Within PET-OMat-S (machine-learned potential), ZrNbBi in Fmmm is found to have a unit cell volume of 549.3 Å³, a number of formula units Z of 8 and a volume per atom of 22.89 Å³.